DFT results

| Formula | Space group | Functional | Remark | Result |
|---|---|---|---|---|
| Al3Nb | No. 221 | SevenNet-l3i5 (machine-learned potential) | - | volume of the conventional unit cell (4 atoms) 64.22 Å³; volume per atom 16.06 Å³ |
| RhAgSe2 | No. 166 | MACE-MPA-0 (machine-learned potential) | - | conventional cell volume (hexagonal axes) 242.1 Å³; number of formula units Z 3 |
| Ti5Cl4 | P3m1 | r2SCAN+D4 | - | cell volume (9 atoms) 168.8 Å³ |
| Sr2H3NO6 | P-62m | MACE-MPA-0 (machine-learned potential) | - | unit cell volume 142.0 Å³; number of atoms in the cell 12; volume per atom 11.83 Å³ |
| Mo4NbV | No. 164 | HSEsol | - | cell volume 90.19 Å³; number of formula units Z 1 |
| AlLuO3 | No. 194 | PET-OMAD-S (machine-learned potential) | - | cell volume V (Z = 2) 112.8 Å³ |
| Re4S5Te3 | Pm | vdW-DF-cx | - | volume of the unit cell 242.8 Å³; number of formula units Z 1 |
| ZnSnO2 | No. 6 | PET-OMat-S+D3(BJ) (machine-learned potential) | - | volume of the unit cell 178.6 Å³; number of atoms in the cell 12 |
| Bi | Im-3m | r2SCAN+rVV10 | - | unit-cell volume 61.12 Å³; number of atoms in the cell 2 |
| Sn3MgSr | No. 119 | vdW-DF3-opt1 | - | cell volume (10 atoms) 290.1 Å³; volume per atom 29.01 Å³ |
| HgAuBi2As2 | Pm | optPBE-vdW | - | conventional cell volume 165.3 Å³; number of atoms in the cell 6 |
| AlGa3P3Sb | No. 160 | HSE06 | - | unit cell volume (hexagonal axes) 537.9 Å³; number of formula units Z 3; volume per atom 22.41 Å³ |
| LaSbF8 | No. 66 | r2SCAN | - | unit cell volume (Z = 4) 712.4 Å³; volume per atom 17.81 Å³ |
| TiTe2 | No. 227 | PBEsol | - | volume of the unit cell (Z = 16) 1260 Å³ |
| sulvanite NbCu3S4 | - | OFR2 | - | volume of the unit cell 160.7 Å³; number of formula units Z 1; volume per atom 20.09 Å³ |
| CoPb2TeO6 | No. 148 | r2SCAN | - | unit-cell volume (hexagonal axes) 385.6 Å³; number of formula units Z 3; volume per atom 12.85 Å³ |
| GaIn2As2Sb | No. 156 | PET-OMat-S (machine-learned potential) | - | unit cell volume (Z = 1) 179.7 Å³ |
| In4NP3 | No. 156 | SG4 | - | unit cell volume 181.2 Å³; number of atoms in the cell 8 |
| α-UH2O4 | - | PBEsol+U+SOC | - | cell volume (Z = 4) 294.3 Å³ |
| Al4Ag8La | No. 139 | r2SCAN | - | unit cell volume (26 atoms) 470.3 Å³ |
| Al2Zn4Ag | No. 12 | PBEsol | - | unit-cell volume (Z = 2) 219.5 Å³ |
| TiTaZrAl5 | P4/mmm | PET-OMAD-S (machine-learned potential) | - | unit-cell volume (8 atoms) 132.4 Å³ |
| CoIrNb | No. 194 | LDA | - | unit cell volume (6 atoms) 81.14 Å³ |
| Ga3GeCN3 | No. 6 | mBEEF | - | cell volume V (Z = 1) 91.59 Å³; volume per atom 11.45 Å³ |
| ZnRbSb | No. 187 | r2SCAN+rVV10 | - | unit cell volume (Z = 1) 98.82 Å³ |
| ZrScSrN3 | No. 107 | r2SCAN | - | cell volume V 185.0 Å³; number of formula units Z 2; volume per atom 15.42 Å³ |
| In3TaSe2 | P-6m2 | PBEsol | - | volume of the unit cell 142.7 Å³; number of atoms in the cell 6 |
| Na4SSe | Amm2 | r2SCAN+D3(BJ) | - | cell volume 247.8 Å³; number of atoms in the cell 12 |
| Ge2PN3 | No. 4 | PET-OMAD-S (machine-learned potential) | doubtful: it relaxed to a cell whose proportions differ from the given one's by over 8% | unit cell volume (Z = 2) 144.9 Å³ |
| Hg2SbAs2P | P21 | r2SCAN | - | conventional cell volume (12 atoms) 340.0 Å³ |
| Pb2SSe | No. 31 | MACE-MPA-0 (machine-learned potential) | - | volume of the conventional unit cell 231.4 Å³; number of formula units Z 2 |
| Pt4CaO8 | No. 166 | PET-OMat-S (machine-learned potential) | - | unit cell volume (hexagonal axes, 39 atoms) 585.7 Å³; volume per atom 15.02 Å³ |